At the LDA level, VMo (Pm-3m) shows a cell volume V (Z = 1) of 27.32 Å³ and a volume per atom of 13.66 Å³.
According to r²SCAN, PdTi₆Ge₂ (P6̄2m) has a cell volume V (Z = 1) of 148.0 Å³.